BiScIn$_2$O$_6$ in R3 by r2SCAN → energy separation between the two highest valence bands 1.03 eV
Lu$_2$Y$_2$FeCo$_3$C$_4$ in P$\bar{4}$m2, double counting: fixed, bands: r2scan, kelvin: 600 by r²SCAN+DMFT at 600 K with a fixed double counting, paramagnetic → PM-state E$_{gap}$ (DMFT) 0.0 eV, maximum persistent local magnetic moment along one axis in the paramagnetic state (DMFT) 1.02 Bohr magnetons, largest DMFT instantaneous local moment m$_{inst}$ along the spin quantisation axis 1.94 Bohr magnetons
Ba2CaAu4Ge3 in P-4m2 by r2SCAN → bare Drude plasma energy 3.27 eV, smallest principal value of unscreened ħω_p 2.76 eV, lowest plasmon energy ħω_pl 11.77 eV, solar-weighted absorptance of an optically thick sample 46 %, luminous transmittance T$_{lum}$ for a 10 nm thin film 24 %, spectral width of the indefinite-permittivity range 0.00 eV
ScAgMo2O8 in P-3m1 by HSE06+BSE → lowest direct exciton binding energy 1.483 eV, lowest bright exciton energy 3.850 eV, index of refraction at 589 nm (excitons included) 2.066
La2MgAg in P4/mmm by r2SCAN → average Bader volume of La 28.8 Å^3, average Bader volume of Mg 27.9 Å^3, average Bader volume of Ag 32.4 Å^3
BaZnBe$_2$O$_4$ in P$\bar{6}$2c by r2SCAN → modulus of the zinc nuclear quadrupole coupling e²Qq/h 64.5 MHz, maximum zinc nuclear quadrupole resonance (NQR) frequency 19.4 MHz, V$_{zz}$ at the Be nucleus -0.25 ×10²¹ V/m², beryllium electric field gradient (EFG) asymmetry parameter 0.00, modulus of the beryllium nuclear quadrupole coupling e²Qq/h 0.325 MHz, maximum beryllium nuclear quadrupole resonance (NQR) frequency 0.162 MHz
K$_2$Na$_2$IrO$_4$ in P2$_1$/c, (10$\bar{2}$) face, K termination above Na, from the bulk band edges by HSE06 → conduction band minimum below the vacuum level 0.3 eV
Ba3Al2PuO8 in P-3m1 by r²SCAN+U → calculated E$_g$ (direct) 1.90 eV, calculated E$_g$^SOC 1.96 eV
AgAu$_8$Ga$_6$ in R$\bar{3}$ by r2SCAN → ρλ along the worst axis 13.6 ×10⁻¹⁶ Ω m²
TiMnAu$_4$ in Cmmm by r²SCAN+rVV10 → mean atomic volume 17 A^3/atom
Na$_3$GaS$_3$ in P2$_1$/c by r²SCAN shifted to the HSE06 gap → direct optical absorption onset E$_{onset}$ at 1 μm⁻¹ 4.07 eV, calculated absorption onset relative to the band gap 0.09 eV, direct optical absorption onset E$_{onset}$ at 10 μm⁻¹ 4.56 eV, linear absorption coefficient (direct transitions, 589 nm) 0.00 per μm, η$_{max}$ of an ideal 0.5 μm thick solar cell (direct transitions only) 0.0 %
InGaAlSb$_3$ in Cm, -1.5% uniaxial strain along [001] by HSE06 (remark: without LO-TO splitting) → top zone-centre optical mode 314 cm-1